DFT results

| compound | theory | remark | S_undoped(600 K) [uV/K] | S_undoped(900 K) [uV/K] |
|---|---|---|---|---|
| γ-Cu₃SbS₃ | r2SCAN + spin-orbit coupling | The undoped crystal's own electrons and holes change the coefficient by 10 μV/K or more up to 10¹⁸ per cm³ at 900 K, and the second set's often at heavier doping and lower temperature too. Those values hang on the gap, and on giving electrons and holes the same relaxation time. r2SCAN usually makes a gap too narrow. HSE06 gives these bands a gap of 1.93 eV | -323 | -298 |